| compound | symmetry | method | result |
|---|---|---|---|
| RaYbAgS3 | C2/m | DFT (r2SCAN) | net magnetic moment μ 0.16 Bohr magnetons per atom |
| CaPdGe2 | Immm | DFT (r2SCAN) | NN Ge–Ge separation 2.41 angstrom; nearest-neighbour Pd–Ge distance 2.50 angstrom; nearest-neighbour Ca–Ge distance 3.02 angstrom |